Calculated properties

| crystal | symmetry | functional | real part of the dielectric function at 633 nm | Im(ε) at 633 nm |
|---|---|---|---|---|
| Ni₃AuN | Pmmm | r²SCAN | -5.7 | 19 |
| Ca2MgPtAl3Ge2 | Amm2 | r²SCAN | 7.8 | 27 |
| Sc₃Ga₂ | P4/mbm | r²SCAN | -6.1 | 11 |
| alpha-MnAs | P63/mmc | r²SCAN | -6.5 | 14 |
| Cu₄Ga₃ | R3̄ | r²SCAN | -21 | 27 |
| Zr₆CON | P4₂nm | r²SCAN | 2.5 | 14 |
| Pt₅In | C2/m | r²SCAN | -14 | 20 |
| V₆CrSi | Amm2 | r²SCAN | -0.76 | 25 |
| WFeNi₂ | I4̄m2 | r²SCAN | 14 | 30 |
| PdPtZn₆ | P4/mmm | r²SCAN | -12 | 8.0 |
| Sc₄PtGe₃ | Pmm2 | r²SCAN | -0.27 | 18 |
| Sc₆Si₂PSe₃ | C2/m | r²SCAN | 3.6 | 13 |
| La₂Pt₄CuAs₃ | P4̄m2 | r²SCAN | 4.8 | 17 |
| Sr2RhAu | Amm2 | r²SCAN | 0.48 | 17 |
| Sc₂Rh₃Sn | P3̄m1 | r²SCAN | 0.97 | 14 |
| Au₇Ga₃Sn | C2/m | r²SCAN | -13 | 26 |
| IrPd | Pmmn | r²SCAN | -30 | 35 |
| YSc2ZrO | P4/mmm | r²SCAN | -2.5 | 15 |
| PuRh₂Si₂ | I4/mmm | r²SCAN | -3.3 | 19 |
| La₂Pd₄ZnGa₃ | P4̄m2 | r²SCAN | -7.2 | 14 |
| AgS | P6₃/mmc | r²SCAN | 4.3 | 3.5 |
| Au₂GaBi | R3̄m | r²SCAN | -23 | 19 |
| full-Heusler LiRhGa₂ | - | r²SCAN | -3.3 | 5.5 |
| La₂IrCu | P2₁/m | r²SCAN | 0.96 | 16 |